First-principles data

- AlGe (space group P-1): r²SCAN, harmonic, at constant volume isochoric heat capacity at 298 K from r2SCAN harmonic lattice dynamics 45.2 J/(mol K)
- MoSeCl (space group F-43m): r²SCAN+rVV10, harmonic, at constant volume isochoric heat capacity at 298 K from r2SCAN harmonic lattice dynamics 68.1 J/(mol K)
- tantalum trisulfide (TaS3) (space group P21/m): r²SCAN+rVV10, harmonic, at constant volume isochoric heat capacity at 298 K from r2SCAN harmonic lattice dynamics 88.0 J/(mol K)
- Ti2ZnN MAX phase: r²SCAN, harmonic, at constant volume isochoric heat capacity at 298 K from r2SCAN harmonic lattice dynamics 81.2 J/(mol K)
- RuTeSe (space group P213), element: Te: r²SCAN+rVV10, harmonic, at constant volume isochoric heat capacity at 298 K from r2SCAN harmonic lattice dynamics 69.6 J/(mol K)
- copper thiochromite (CuCr2S4) (space group Fd-3m): r²SCAN, harmonic, at constant volume isochoric heat capacity at 298 K from r2SCAN harmonic lattice dynamics 155.4 J/(mol K)
- RuPdAs6 (space group Pn-3): r²SCAN, harmonic, at constant volume isochoric heat capacity at 298 K from r2SCAN harmonic lattice dynamics 184.8 J/(mol K)
- RbCaAu2As2 (space group P-3m1): r²SCAN, harmonic, at constant volume isochoric heat capacity at 298 K from r2SCAN harmonic lattice dynamics 145.2 J/(mol K)